Within r²SCAN, Hf2TiC3 (P-3m1) is found to have a unit-cell volume (6 atoms) of 70.37 Å³.
BaCu2SiSeS3 (P1) was studied in r²SCAN, where its cell volume V (8 atoms) equals 183.6 Å³.
Within r²SCAN, Zr5Ta3Rh (Imm2) is found to have a unit cell volume (Z = 2) of 358.5 Å³.
Within SG4, CsRbAu2F8 (Imm2) is found to have a cell volume V of 457.0 Å³ and a number of formula units Z of 2.